Calculated properties

Formula, Symmetry, Method, Computed energy gap [eV]
BiInF6, "P-3, #147", WC, 3.0